{"compound": "monoclinic CrNbO4", "space_group": "C2/m", "method": "r2SCAN+U shifted to the HSE06 gap", "refractive index at 589 nm (at 5° from c)": 2.11, "refractive index at 589 nm (at 40° from a)": 2.25, "refractive index at 589 nm (at 30° from b)": 2.26}
{"compound": "NbPd2Pt4", "space_group": "C2/m", "method": "DFT-r2SCAN", "states at the Fermi level per eV per atom of its element (Nb 4d)": 0.83, "states at the Fermi level per eV per atom of its element (Pd 4d)": 0.44, "states at the Fermi level per eV per atom of its element (Pt 5d)": 0.72}
{"compound": "tetragonal NpPS4", "space_group": "I41/acd", "method": "DFT-r2SCAN", "remark": "without LO-TO splitting", "top optical phonon [cm-1]": 591}
{"compound": "orthorhombic YBO2Se", "space_group": "Cmc21", "system": "V(B), in the growth that favours it most", "method": "r2SCAN with HSE06 band edges", "remark": "further charges may be stable", "formation energy with Fermi level at valence band top (charge +1) [eV]": 4.04, "formation energy with Fermi level at valence band top (charge 0) [eV]": 5.01, "formation energy with Fermi level at valence band top (charge -1) [eV]": 5.47, "formation energy with Fermi level at valence band top (charge -2) [eV]": 7.49, "formation energy with Fermi level at valence band top (charge -3) [eV]": 9.34}